DFT results

According to PET-OMat-S (machine-learned potential), WTiO5 (#26) has a unit cell volume of 235.6 Å³ and a number of formula units Z of 2.
According to DFT (PBEsol), Ta2SrBa3S9 (#164) has a unit cell volume (15 atoms) of 396.4 Å³.